DFT (PBEsol) predicts that In1 N2 Y1 (Pmmn, #59) has a volume of the conventional unit cell (Z = 2) of 107.2 Å³.

r2SCAN+rVV10 predicts that H4 In1 Li1 (I4₁/a, #88) has a unit cell volume (Z = 4) of 262.3 Å³ and a volume per atom of 10.93 Å³.

PET-OMat-S (machine-learned potential) gives Bi1 Sb1 Sn2 Te5 (Cmc2₁, #36) a volume of the unit cell (Z = 4) of 1333 Å³ and a volume per atom of 37.03 Å³.

vdW-DF-cx gives B2 MgAu (Pm-3m, #221) a unit-cell volume of 34.86 Å³ and a number of atoms in the cell of 2.

HSE06 hybrid DFT gives Ag1 Al1 S1 Te1 (Cc, #9) a unit cell volume (Z = 4) of 411.7 Å³.

DFT-LDA predicts that Fe1 Ru1 Te4 (P2/m, #10) has a cell volume V (Z = 1) of 126.2 Å³.

MACE-MPA-0 (machine-learned potential) gives Al1 Ga7 N2 P6 (R3m, #160) a unit cell volume (hexagonal axes) of 880.0 Å³ and a number of formula units Z of 3.

r2SCAN meta-GGA gives Li2 Na2 O4 Zr1 (C2/m, #12) a unit cell volume (18 atoms) of 216.7 Å³ and a volume per atom of 12.04 Å³.